rhombohedral V3Cr4 (R-3), -0.5% [0001] uniaxial strain | r2SCAN | mean transverse strain: 0.206 %
rhombohedral ordered Bi2Se0.5Te2.5 (R-3m), -0.8% [1-100] uniaxial strain | r2SCAN+rVV10 | mean transverse strain: 0.276 %
Cu2NbVO6 (R3), -3% uniaxial strain along [0001] | r2SCAN | mean transverse strain: 0.674 %
LaCo2B2 (I4/mmm), +3% uniaxial strain along [001] | r2SCAN | mean transverse strain: -0.603 %
β-tellurium trioxide, +2% [0001] uniaxial strain | r2SCAN | mean transverse strain: -0.850 %
tetragonal Zr4NO (I41md), -3% [001] uniaxial strain | r2SCAN | mean transverse strain: 0.665 %
rhombohedral Pb3CdSnS5 (R3m), -0.5% [0001] uniaxial strain | HSE06 | mean transverse strain: 0.164 %
rhombohedral vanadium diboride (VB2) (R-3m), +0.8% [0001] uniaxial strain | r2SCAN | mean transverse strain: -0.139 %